First-principles data

Compound & Symmetry & System & Method & Result \\
\hline
Ru$_2$La$_2$B$_2$C & C2/m, #12 & - & r2SCAN & absolute value of eQV_zz/h at the ruthenium nucleus 55.6 MHz; highest NQR transition frequency for Ru 14.9 MHz; principal EFG component V$_{zz}$ at the B site -1.05 ×10²¹ V/m²; η$_Q$(B) 0.82; absolute value of eQV_zz/h at the boron nucleus 1.03 MHz; highest NQR transition frequency for B 0.572 MHz \\
Ga$_2$InN$_3$ & Imm2, #44 & biaxially strained by +1% in the (100) plane & PBEsol & computed band-gap energy 0.6 eV \\
L21 VFe$_2$Ge & - & - & r2SCAN & largest local spin moment inside an integration sphere 1.81 μB \\
Al$_3$Hf$_5$C & P6$_3$/mcm, #193 & - & HSE06 & computed band-gap energy 0.0 eV \\
Lu$_6$Si$_4$O$_{17}$ & P2/c, #13 & - & r2SCAN & shortest Si–O bond length 1.62 Å; shortest Lu–O bond length 2.17 Å \\
Y$_3$Sb$_2$Bi & P-3m1, #164 & - & PET-OMat-S (machine-learned potential) & shear modulus (VRH average) 29.22 GPa; Young's modulus E in the Hill approximation 74.42 GPa; c$_{11}$ 91.54 GPa; c$_{12}$ 30.20 GPa; c$_{13}$ 42.42 GPa; c$_{33}$ 79.07 GPa \\
ZrRuSr$_2$O$_6$ & P4/mmm, #123 & - & HSE06 & maximum atom-resolved spin moment 1.234 μB \\
Sc3MgGa & Cmcm & - & r2SCAN & DOS(E$_F$) 0.69 per eV per atom \\